DFT results

We ran OFR2 on ordered Hg₀.₈Zn₀.₂Te (R3̄m) and found that its density of states within about 0.2 eV of the Fermi level is 0.549 states/eV per atom.

We ran HSEsol on the Ti-V compound TiV₃ (P4/nmm) and found that its density of states within about 0.2 eV of the Fermi level is 1.209 states/eV per atom.